| Compound | Symmetry | Method | Result |
|---|---|---|---|
| Cs1 Fe1 I3 | No. 12 | r2SCAN | unit cell volume (Z = 4) 882.2 Å³ |
| Cd4 Co1 | No. 87 | r2SCAN | unit cell volume (10 atoms) 187.6 Å³ |
| Li2 N1 Sn3 Zr3 | No. 193 | r2SCAN | unit cell volume (18 atoms) 334.1 Å³ |
| NbSiC2 | P3m1 | PBE | unit cell volume 49.74 Å³; number of atoms in the cell 4; volume per atom 12.43 Å³ |
| Al32 As31 Bi1 | No. 215 | r2SCANh | unit cell volume 1472 Å³; number of atoms in the cell 64 |
| Al4 Ge2 La1 Pt1 | No. 166 | r2SCAN | unit cell volume (hexagonal axes, 24 atoms) 491.5 Å³ |
| Ag3 Fe3 Se4 | No. 8 | PET-OMat-S (machine-learned potential) | unit cell volume 415.5 Å³; number of formula units Z 2; volume per atom 20.77 Å³ |
| cadmium iodide | No. 166 | r2SCAN+rVV10 | unit cell volume (hexagonal axes, Z = 6) 645.9 Å³ |